formula  space group  theory  result
Cu1 Ir2 Si3 Sr2  No. 38  r2SCAN  mass per unit volume 7.77 g/cc; energy of cohesion 5.19 eV per atom; DOS at EF 0.42 per eV per atom
O1 Ti3  No. 71  PBEsol  mass per unit volume 5.00 g/cc; DOS at EF 0.79 per eV per atom